At the r²SCAN level, orthorhombic Pd$_3$RhSb$_2$ (space group Ibam) shows a hyperbolic bandwidth of 0.00 eV and a mean ε2 over 800–2500 nm (interband only, no Drude term) of 35. At the r²SCAN level, cubic In$_2$PtBa$_6$O (space group Fm-3m) shows an interband contribution to ε$_2$ at 0.5 eV of 44, an interband contribution to ε$_2$ at 0.75 eV of 24, an interband contribution to ε$_2$ at 1 eV of 17, an interband contribution to ε$_2$ at 1.25 eV of 11, an interband contribution to ε$_2$ at 1.5 eV of 9.2 and an interband contribution to ε$_2$ at 2 eV of 6.8. According to LDA, Sc4RhCo3 (space group P4/mmm) (remark: doubtful: it includes the strain energy of another functional's geometry) has a ΔH$_f$ of -0.57 eV per atom. At the r2SCAN+rVV10 level, SrI2 (space group P-3m1) shows a K$_0$ of 12 GPa. According to r²SCAN, monoclinic CuSb (space group P2$_1$/m) (under 4 GPa pressure) has a volume of 17.9 Å3/atom. At the r2SCAN+rVV10 level, rhombohedral Y$_2$SbTe (space group R3m) shows an interband contribution to ε$_2$ at 0.5 eV of 0.01, an interband contribution to ε$_2$ at 0.75 eV of 1.9, an interband contribution to ε$_2$ at 1 eV of 8.2, an interband contribution to ε$_2$ at 1.25 eV of 14, an interband contribution to ε$_2$ at 1.5 eV of 11 and an interband contribution to ε$_2$ at 2 eV of 5.4. According to r²SCAN, SrBiO3 (space group C2/m) has a rigidity modulus of 49.4 GPa, a Young's modulus of 130 GPa, a Poisson ratio of 0.32, a ρ of 7.33 g/cm³, a bulk modulus (K) of 120 GPa and a universal elastic anisotropy (A$_U$) of 0.66. At the r2SCAN+rVV10 level, tetragonal Rh$_2$CaBaGe$_2$ (space group P4mm) shows a Ba 5d partial density of states at the Fermi level per eV per Ba atom of 0.83, a Ca 3d partial density of states at the Fermi level per eV per Ca atom of 0.40, a Rh 4d partial density of states at the Fermi level per eV per Rh atom of 0.28, a Ge 4s partial density of states at the Fermi level per eV per Ge atom of 0.058 and a Ge 4p partial density of states at the Fermi level per eV per Ge atom of 0.32. At the r²SCAN level, monoclinic TaHf$_5$C$_4$ (space group C2/m) shows a real part of the relative permittivity at 633 nm of 1.6 and an imaginary part of the dielectric constant at a wavelength of 633 nm of 16. According to HSE06, orthorhombic AuYBaTe$_3$ (space group Cmcm) has a calculated bandgap of 1.25 eV. According to r2SCAN+rVV10, a film of NbAs(001) on LiZnP(110) has a smallest cross-interface atomic separation of 2.57 Å. According to r2SCAN with spin–orbit coupling, holes in Ba2YNbO6 (space group Fm-3m) has a Seebeck coefficient (1e+18 cm⁻³ doping, 600 K) of 820 μV K⁻¹, a Seebeck coefficient (1e+19 cm⁻³ doping, 600 K) of 622 μV K⁻¹, a Seebeck coefficient (1e+20 cm⁻³ doping, 600 K) of 423 μV K⁻¹ and a Seebeck coefficient (1e+21 cm⁻³ doping, 600 K) of 227 μV K⁻¹. At the r²SCAN level, orthorhombic ZnAu$_5$Pd$_2$ (space group Pbam) shows a K$_0$ of 158 GPa. At the r2SCAN+rVV10 level, C8H8Cl2CoN2S2 (space group C2/c) shows a highest lattice vibrational frequency of 3490 cm⁻¹, an average phonon frequency ⟨ω⟩ of 990 cm⁻¹, a θ$_D$ (from mean phonon frequency) of 1899 K, a maximum phonon gap of 1503 cm⁻¹, an E$_{ZPE}$ of 184.1 meV per atom and a c$_v$ at 298 K of 0.811 J/(g K). At the r²SCAN level, Au3Cd (space group Pm-3m) shows a K$_0$ of 132 GPa. According to HSE06, a (001)-oriented surface of monoclinic ZnTlCl$_3$ (space group C2/m) (14.6 Å slab) has a nearest-neighbor distance averaged over all atoms of 2.439 Å and a smallest interatomic separation of 2.217 Å.